{"compound": "Na₂FeAuF₆", "space_group": "I4/mmm", "method": "r2SCAN+U", "unit cell volume [Å³]": 326.6, "number of atoms in the cell": 20}